Simulation summary

| Formula | Symmetry | Theory | Remark | Result |
|---|---|---|---|---|
| NaMgAs | #129 | r2SCAN+rVV10 | - | volume of the unit cell (Z = 2) 135.8 Å³ |
| TaSbO<sub>5</sub> | #107 | PET-OMAD-S (machine-learned potential) | - | unit cell volume (14 atoms) 258.5 Å³ |
| AgF | P63/mmc | MS-B86bl | - | unit cell volume (Z = 2) 60.01 Å³ |
| Lu<sub>2</sub>NpSc<sub>2</sub>Pt<sub>5</sub> | #63 | GGA-PBEsol | - | conventional cell volume 782.4 Å³; number of atoms in the cell 40 |
| Cr<sub>2</sub>MoWN<sub>4</sub> | #42 | LDA | doubtful | unit cell volume 283.3 Å³; number of formula units Z 4 |
| MgZr<sub>4</sub>N<sub>5</sub> | #87 | HSE | - | unit cell volume 231.9 Å³; number of formula units Z 2; volume per atom 11.60 Å³ |
| Na4CaCd3Zr2O10 | P1 | HSE | - | unit cell volume (20 atoms) 256.8 Å³ |
| CdGa<sub>2</sub>SiN<sub>4</sub> | #82 | HSEsol | - | unit-cell volume 181.3 Å³; number of formula units Z 2 |
| BaGeCO | #156 | LDA | - | unit cell volume 67.19 Å³; number of formula units Z 1 |
| Ra2AgO4 | I4/mmm | GGA-PBEsol | - | unit cell volume 233.4 Å³; number of atoms in the cell 14 |
| Cd<sub>2</sub>PbSiAs<sub>4</sub> | #121 | r²SCAN | - | cell volume (Z = 2) 430.6 Å³ |
| ScNbP<sub>2</sub>Cl<sub>2</sub> | #6 | PBE+D3(BJ) | - | volume of the unit cell (Z = 1) 108.5 Å³; volume per atom 18.08 Å³ |
| Cd<sub>2</sub>Sn<sub>2</sub>AsP<sub>3</sub> | #5 | PET-OMAD-S (machine-learned potential) | - | unit-cell volume (16 atoms) 411.8 Å³ |
| Nb<sub>3</sub>Se<sub>2</sub> | #139 | vdW-DF-cx | - | volume of the unit cell (10 atoms) 190.6 Å³ |
| Zr<sub>3</sub>IrPtAuZn<sub>3</sub> | #174 | r²SCAN | - | unit-cell volume 157.3 Å³; number of formula units Z 1 |
| Ag<sub>2</sub>Ge<sub>4</sub>Sb<sub>5</sub>As | #8 | SevenNet-0 (machine-learned potential) | - | conventional cell volume 722.5 Å³; number of atoms in the cell 24 |
| NbAl | #141 | GGA-PBEsol | - | unit-cell volume (Z = 4) 132.1 Å³ |
| Pd6P | P21/c | r²SCAN | - | cell volume V (Z = 4) 420.6 Å³ |
| Y<sub>4</sub>RuCd | #216 | r²SCAN | - | volume of the conventional unit cell (96 atoms) 2527 Å³ |
| Pb<sub>2</sub>GeO<sub>4</sub> | #62 | SevenNet-0 (machine-learned potential) | - | unit cell volume (Z = 4) 480.2 Å³ |
| Ti<sub>4</sub>Sn | #74 | r²SCAN | - | cell volume V (20 atoms) 357.8 Å³ |
| Ni₂CoMoO₆ | P-1, no. 2 | r2SCAN+U | - | unit cell volume (Z = 2) 209.2 Å³ |
| hcp Pd | P63/mmc | LDA | - | cell volume V 28.56 Å³; number of atoms in the cell 2; volume per atom 14.28 Å³ |
| TiMo | #65 | SevenNet-0 (machine-learned potential) | - | unit-cell volume 64.22 Å³; number of atoms in the cell 4 |